* Mg2Mn3O8 in No. 12, (100) slab: the study of adsorption in HSE06+D4 (starting from r²SCAN's structures) adsorption energy of H by HSE06+D4 -0.41 eV
* BaO4Sn3 in No. 14, (100) slab, slab: large: the study of adsorption in HSE06+D4 (starting from r²SCAN+rVV10's structures) adsorption energy of H by HSE06+D4 0.70 eV